DFT results

## Sm2O2(CN2) (space group P-3m1), Sm self-interstitial
r2SCAN with HSE06 band edges results
remark: further charges may be stable
emission bandwidth at 300 K for hole capture by a center of charge +2: 0.66 eV